Calculated properties

Q: What does r²SCAN give for Ti₄BN₂ in Cmcm, orthorhombic?
A: The cell volume V (Z = 4) is 309.4 Å³.

Q: What does MACE-MPA-0 (machine-learned potential) give for Ba5Ta2Nb2O15 in P3m1?
A: The cell volume V is 360.3 Å³ and the number of atoms in the cell is 24.

Q: What does PBEsol give for Cr₃Au₅ in Cmmm, orthorhombic (remark: not the ground state; doubtful: it relaxed to a cell whose proportions differ from the given one's by over 8%)?
A: The cell volume V is 261.4 Å³ and the number of formula units Z is 2.

Task: estimate the r²SCAN result for SrW₂O₇ in P2₁/c, monoclinic.
Answer: cell volume V 584.0 Å³, number of formula units Z 4 and volume per atom 14.60 Å³

Q: What does r²SCAN give for Mg₆Bi₃As in Ia3̄, cubic?
A: The cell volume V (80 atoms) is 2334 Å³.

Task: estimate the BEEF-vdW result for Mo3Fe in Pm-3n.
Answer: cell volume V (Z = 2) 118.9 Å³

Q: What does r²SCAN give for Ti₃TaAl₂N₂ in P3m1, trigonal?
A: The cell volume V (8 atoms) is 105.9 Å³ and the volume per atom is 13.24 Å³.

Task: estimate the r2SCAN+rVV10 result for RbPd2Se3 in R-3m.
Answer: cell volume V (hexagonal axes) 932.4 Å³ and number of formula units Z 6

Q: What does r2SCAN+rVV10 give for BiCuSe₂ in P3̄m1, trigonal?
A: The cell volume V (Z = 2) is 192.1 Å³.

Q: What does r2SCAN+D4 give for lithium monosilicide (LiSi) in P3m1, trigonal?
A: The cell volume V (4 atoms) is 69.86 Å³ and the volume per atom is 17.47 Å³.

Q: What does r²SCAN give for Ti₁₆Sn₃MoO₄₀ in P1, triclinic?
A: The cell volume V (Z = 1) is 645.0 Å³.

Task: estimate the LDA result for Al2B2N3As in P-6m2.
Answer: cell volume V (Z = 1) 104.5 Å³